Within r2SCAN+SOC, W₃Ge₄ in I4/mmm is found to have a cell volume of 211.6 Å³ and a number of formula units Z of 2.
V2WRu in P4/mmm was studied in r²SCAN, where its unit cell volume equals 55.60 Å³ and its number of atoms in the cell equals 4.
Within r²SCAN, TiW₁₈O₃₈ in C2/m is found to have a volume of the unit cell of 1263 Å³, a number of formula units Z of 2 and a volume per atom of 11.08 Å³.
almandine (Fe₃Al₂Si₃O₁₂) was studied in r2SCAN+U, at 300 K with vibrations, where its unit-cell volume (Z = 8) equals 1557 Å³ and its volume per atom equals 9.730 Å³.